First-principles data

Task: estimate the AM05 result for MgZnO2 (P4/mmm).
Answer: volume of the unit cell (4 atoms) 38.48 Å³

Q: What does r²SCAN give for ilmenite-type AgSbO₃?
A: The cell volume (hexagonal axes) is 415.5 Å³, the number of atoms in the cell is 30 and the volume per atom is 13.85 Å³.

Task: estimate the GGA-PBEsol result for trigonal RbSnInCl₆ (P312, no. 149).
Answer: conventional cell volume 299.7 Å³, number of atoms in the cell 9 and volume per atom 33.30 Å³

Q: What does SevenNet-l3i5 (machine-learned potential) give for cubic Mg₆NPBi₂ (Fm3̄m, no. 225)?
A: The cell volume V (40 atoms) is 819.7 Å³.

Q: What does r²SCAN give for eta-Nb₃Cr₃C?
A: The unit cell volume (112 atoms) is 1520 Å³ and the volume per atom is 13.57 Å³.

Task: estimate the GGA-PBEsol result for In2Ga3N5 (R3m).
Answer: unit cell volume (hexagonal axes) 389.5 Å³ and number of formula units Z 3

Task: estimate the r²SCAN result for reedmergnerite (NaSi₃BO₈).
Answer: unit-cell volume 294.1 Å³ and number of formula units Z 2

Task: estimate the MS2 result for rutile MnF2 (P42/mnm).
Answer: volume of the unit cell 78.90 Å³ and number of atoms in the cell 6